Simulation summary

Compound	Space group	Method	Constant-volume heat capacity at 50 K [J/(mol K)]	Constant-volume heat capacity at 100 K [J/(mol K)]	Constant-volume heat capacity at 200 K [J/(mol K)]	Constant-volume heat capacity at 298 K [J/(mol K)]	Constant-volume heat capacity at 600 K [J/(mol K)]	Constant-volume heat capacity at 1000 K [J/(mol K)]
Lu2CuS2O14Te2	P-1, No. 2	r2SCAN meta-GGA	84	181	298	370	464	500
EuK2F6	Immm, No. 71	r2SCAN meta-GGA	46.8	117.0	182.7	203.4	218.7	222.3
Ga2SrBa2As4	C2/m, No. 12	r²SCAN+rVV10	96.3	169.2	207.9	216.9	222.3	224.1
Cr3Ge	Pm-3n	r2SCAN meta-GGA	12.8	48.8	81.6	90.8	97.6	98.8
Heusler MnFe2Si	-	r2SCAN meta-GGA	6.8	35.6	73.2	86.4	96.0	98.4
GaCuTeS	I2_12_12_1, No. 24	r2SCAN meta-GGA	33.2	63.6	86.8	93.6	98.0	99.2
C8H10N4O2	P2_1/c, No. 14	r²SCAN+rVV10	38	82	156	223	370	463
Si5H8Cl4	I-4, No. 82	r²SCAN+rVV10	78	133	201	252	328	372
Tl6TeO6	R-3, No. 148	r2SCAN meta-GGA	138	192	255	285	313	320
antifluorite sodium selenide (Na2Se)	-	r²SCAN+rVV10	24.3	52.2	67.8	71.4	74.1	74.4
MgSc3C	Pm-3m, No. 221	r2SCAN meta-GGA	16.0	56.0	96.0	109.5	120.5	123.0
BaInBF6	P1, No. 1	r²SCAN+rVV10	65.7	112.5	155.7	178.2	207.0	216.9
RhSbS	Pca2_1, No. 29	r2SCAN meta-GGA	12.9	37.5	60.6	67.8	72.9	74.1
BeLuRbF6	P2_1/m, No. 11	r2SCAN meta-GGA	43.2	95.4	154.8	181.8	210.6	218.7
CaBa2O3	P-3m1, No. 164	r2SCAN meta-GGA	39.6	86.4	125.4	137.4	146.4	148.2
MoCrS4	P-6m2, No. 187	r²SCAN+rVV10	14.4	50.4	104.4	126.0	143.4	147.0